## HfS₃SeZr (space group C2/m)
HSE06+D3 results
conventional cell volume: 570.3 Å³
number of formula units Z: 4

## cubic Laves phase HfZn₂
DFT (r2SCAN) results
conventional cell volume: 386.9 Å³
number of formula units Z: 8
volume per atom: 16.12 Å³

## GeNiPd (space group P4/nmm)
MACE-MPA-0 (machine-learned potential) results
conventional cell volume (6 atoms): 83.82 Å³
volume per atom: 13.97 Å³

## Hg₃K₂S₈Si₂ (space group C2)
PET-OMat-S (machine-learned potential) results
conventional cell volume (30 atoms): 812.7 Å³